Simulation summary

Zn$_{5}$Pd$_{3}$Sr$_{2}$ (Ibam, No. 72); r²SCAN; reflectivity (450 nm): 59 %; reflectivity (550 nm): 72 %; reflectivity (633 nm): 74 %; reflectivity (650 nm): 74 %
RuY$_{2}$LaCa (P4/mmm, No. 123); r²SCAN; reflectivity (450 nm): 53 %; reflectivity (550 nm): 47 %; reflectivity (633 nm): 54 %; reflectivity (650 nm): 56 %